Computed values

According to r2SCAN, Mg2Ge2As3P [C2, monoclinic] has a conduction-band density of states effective mass of 0.21 m_0, a m*_DOS,h of 0.41 m_0, a closest approach in energy of the next band to the lowest conduction band in the vicinity of the CBM of 0.05 eV, a minimum directional electron effective mass of 0.20 m_0, an electron effective mass in the heaviest direction of 0.23 m_0 and an energy separation between the CBM and the opposite-spin conduction band edge of 0.00 eV.